DFT results

GGA-PBE gives Ca2Pb3SnSb2 (space group P-4m2, No. 115) a unit cell volume of 233.8 Å³ and a number of formula units Z of 1.
PET-OMAD-S (machine-learned potential) predicts that RbAu3NI (space group P3m1, No. 156) has a unit cell volume (Z = 1) of 173.5 Å³.
r²SCAN gives BaRh3Ga2 (space group P6/mmm, No. 191) a unit cell volume (Z = 1) of 109.8 Å³.
PBE+D3(BJ) predicts that CuZnCl4 (space group P-4m2) has a unit cell volume of 140.2 Å³ and a number of atoms in the cell of 6.